Computed values

crystal & symmetry & functional & remark & undoped conductivity over relaxation time (a, 300 K) [×10¹⁸ per Ω m s] & undoped conductivity over relaxation time (a, 600 K) [×10¹⁸ per Ω m s] & undoped conductivity over relaxation time (a, 900 K) [×10¹⁸ per Ω m s] & undoped conductivity over relaxation time (b, 300 K) [×10¹⁸ per Ω m s] & undoped conductivity over relaxation time (b, 600 K) [×10¹⁸ per Ω m s] & undoped conductivity over relaxation time (b, 900 K) [×10¹⁸ per Ω m s] \\
\hline
BaPb intermetallic & #63 & r2SCAN + SOC & The undoped crystal's own electrons and holes change the coefficient by 10 μV/K or more up to 10²¹ per cm³ at 300 K, up to 10²¹ at 600 K and up to 10²¹ at 900 K, and the second set's often at heavier doping and lower temperature too. Those values, of which some even have their sign reversed, hang on the overlap, and on giving electrons and holes the same relaxation time. r2SCAN can close a real gap. HSE06 gives these bands no gap & 81 & 81 & 82 & 20 & 21 & 24 \\